Computed values

With HSE, we obtain for Cs2LiTlCl6 (cesium lithium thallium chloride) (No. 225) a conventional cell volume (40 atoms) of 1155 Å³.
Calculations on the Ni-Cu-Au compound Ni2CuAu5 (No. 10) with DFT-LDA yield a conventional cell volume of 115.4 Å³ and a number of atoms in the cell of 8.
Calculations on TiMoSSe3 (P3m1) with DFT-LDA yield a volume of the unit cell of 116.1 Å³, a number of atoms in the cell of 6 and a volume per atom of 19.35 Å³.
With r2SCANh, we obtain for GaO8SbTi2 (No. 10) a cell volume V of 127.1 Å³ and a number of atoms in the cell of 12.
Calculations on GaAl4N5 (gallium aluminum nitride) (No. 87) with HSE yield a conventional cell volume of 168.6 Å³ and a number of atoms in the cell of 20.
With GGA-PBEsol, we obtain for CsSc5S8 (cesium scandium sulfide) (No. 12) a unit cell volume of 621.3 Å³, a number of formula units Z of 2 and a volume per atom of 22.19 Å³.
With r2SCAN+rVV10, we obtain for Cu6P12SSi6Sn4 (No. 217) a volume of the unit cell (Z = 2) of 1071 Å³.
Calculations on Cu2Mn3F10 (P1) with r2SCAN+U yield a volume of the conventional unit cell of 184.7 Å³ and a number of formula units Z of 1.